Within rev-vdW-DF2, ordered Ge3.5Si1.5C2 in R3m, #160 is found to have a unit cell volume (hexagonal axes) of 685.4 Å³ and a number of atoms in the cell of 42. Within PET-MAD-S 1.6 (machine-learned potential), pyrite-type SiP2 is found to have a unit cell volume (Z = 4) of 188.2 Å³.